Calculated properties

[r2SCAN+rVV10] P-3m1 PtTe2(0001) on a Fm-3m Ir(111) substrate: work of separation (WoS) = 2.04 J/m2, shortest interfacial contact distance = 2.57 Å, contact potential difference Φ(PtTe2) − Φ(Ir) = -1.14 eV
[r2SCAN+rVV10] R-3m RbLaO2(10-14) on a P-3m1 Pr2O2S(01-11) substrate: work of separation (WoS) = 0.830 J/m2, shortest interfacial contact distance = 2.43 Å, interfacial dipole = -1.66 eV
[r2SCAN+rVV10] Fm-3m Co(110) on Fm-3m Cu(110), fit 3: work of separation (WoS) = 4.64 J/m2, shortest interfacial contact distance = 2.47 Å, contact potential difference Φ(Co) − Φ(Cu) = -0.0305 eV
[r2SCAN+rVV10] I-42d CdSnP2(110) on a F-43m InP(110) substrate: work of separation (WoS) = 1.63 J/m2, shortest interfacial contact distance = 2.52 Å, interfacial dipole = 0.0419 eV
[r2SCAN+rVV10] R-3c AlF3(10-14) on a Cmcm Sr2Ta2O7(010) substrate: work of separation (WoS) = 1.04 J/m2, shortest interfacial contact distance = 1.95 Å, interfacial dipole = 4.77 eV
[r2SCAN+rVV10] P6_3/mmc PdTe(10-10) on a Fm-3m YSe(100) substrate: work of separation (WoS) = 1.41 J/m2, shortest interfacial contact distance = 2.85 Å, contact potential difference Φ(PdTe) − Φ(YSe) = 2.27 eV
[r2SCAN+rVV10] I-42d ZnGeAs2(101) on an I-42d ZnSnAs2(101) substrate, coincidence cell 2: interfacial separation energy per unit area = 1.60 J/m2, shortest interfacial contact distance = 2.45 Å, interfacial dipole = 0.06 eV
[r2SCAN+rVV10] Fm-3m Ag(111) on a P6/mmm LaGa2(0001) substrate: work of separation (WoS) = 2.08 J/m2, shortest interfacial contact distance = 2.58 Å, contact potential difference Φ(Ag) − Φ(LaGa2) = 0.19 eV
[r2SCAN+rVV10] P6/mmm SrAg5(0001) on a P-3m1 CaMg2As2(0001) substrate (remark: this method failed a lab check: work of separation): work of separation (WoS) = 1.07 J/m2
[r2SCAN+rVV10] P6_3/mmc Ti2AlN(0001) on an I4_1md NbAs(101) substrate: work of separation (WoS) = 4.00 J/m2, shortest interfacial contact distance = 2.38 Å, contact potential difference Φ(Ti2AlN) − Φ(NbAs) = 0.442 eV
[r2SCAN+rVV10] I4_1/amd Mo2N(001) on a P4/nmm SrTiN2(001) substrate (remark: this method failed a lab check: work of separation): work of separation (WoS) = 1.28 J/m2
[r2SCAN+rVV10] P6/mmm AlB2(0001) on a P6_3/mmc Co(0001) substrate: work of separation (WoS) = 3.89 J/m2, shortest interfacial contact distance = 2.01 Å, contact potential difference Φ(AlB2) − Φ(Co) = 0.83 eV